Formula & Space group & Functional & Result \\
\hline
In$_{7}$Se$_{10}$ & No. 155 & r2SCAN+rVV10 & average Bader volume of In 20.8 Å³; average Bader volume of Se 35.4 Å³ \\
Tl5Te2I & I4/mcm & r2SCAN+rVV10 & average Bader volume of Tl 30.8 Å³; average Bader volume of Te 39.0 Å³; average Bader volume of I 42.5 Å³ \\
Sr2Pd6As5 & I4/mmm & r2SCAN & average Bader volume of Sr 17.9 Å³; average Bader volume of Pd 18.9 Å³; average Bader volume of As 19.9 Å³ \\
CaPuTe2 & P-3m1 & r2SCAN+rVV10 & average Bader volume of Ca 14.7 Å³; average Bader volume of Pu 24.2 Å³; average Bader volume of Te 44.0 Å³ \\
Ga$_{2}$NiHf & No. 63 & r2SCAN & average Bader volume of Hf 14.4 Å³; average Bader volume of Ni 14.4 Å³; average Bader volume of Ga 15.5 Å³ \\
Sc$_{2}$Te$_{3}$ & No. 167 & r2SCAN+rVV10 & average Bader volume of Sc 11.8 Å³; average Bader volume of Te 42.2 Å³ \\
La$_{2}$CaSb$_{2}$ & No. 127 & r2SCAN+rVV10 & average Bader volume of Ca 17.3 Å³; average Bader volume of La 26.8 Å³; average Bader volume of Sb 42.0 Å³ \\
Ga$_{2}$YKI$_{6}$ & No. 146 & r2SCAN+rVV10 & average Bader volume of K 22.9 Å³; average Bader volume of Y 16.1 Å³; average Bader volume of Ga 24.4 Å³; average Bader volume of I 53.0 Å³ \\
InNi$_{7}$Sb$_{2}$ & No. 139 & r2SCAN & average Bader volume of Ni 12.9 Å³; average Bader volume of In 14.1 Å³; average Bader volume of Sb 19.9 Å³ \\
ZrHf$_{3}$Sc$_{2}$N$_{6}$ & No. 12 & r2SCAN & average Bader volume of Sc 8.9 Å³; average Bader volume of Hf 10.9 Å³; average Bader volume of Zr 11.6 Å³; average Bader volume of N 12.8 Å³ \\
Pb$_{2}$I$_{3}$Cl & No. 164 & r2SCAN+rVV10 & average Bader volume of Pb 26.3 Å³; average Bader volume of I 50.3 Å³; average Bader volume of Cl 36.3 Å³ \\
Cu4W3MoO16 & P1 & r2SCAN+U & average Bader volume of Cu 9.2 Å³; average Bader volume of W 8.9 Å³; average Bader volume of Mo 8.8 Å³; average Bader volume of O 12.2 Å³ \\